| crystal | functional | T_c (aniso. Eliashberg) [K] | expt. |
|---|---|---|---|
| AlB2-type niobium diboride | anisotropic Eliashberg theory in PBEsol | 9.2 | superconducting temperature 0.6 K (AlB2 type) |